rigid-ion Morse (force field) run on BaSr2Sn3O9 (space group P-3m1) finished: conventional cell volume = 204.9 Å³, number of formula units Z = 1
vdW-DF2 run on Cu2CdSiSe4 (space group I-42m) finished: conventional cell volume = 406.4 Å³, number of atoms in the cell = 16
DFT-r2SCAN run on BaSi2-type barium digermanide finished: conventional cell volume = 735.4 Å³, number of formula units Z = 8
SevenNet-l3i5 (machine-learned potential) run on Lu2O (space group P-3m1) finished: conventional cell volume = 50.77 Å³, number of formula units Z = 1, volume per atom = 16.92 Å³